Computed values

r2SCAN gives Mo2SnB in R3m a unit cell volume (hexagonal axes, Z = 3) of 179.4 Å³.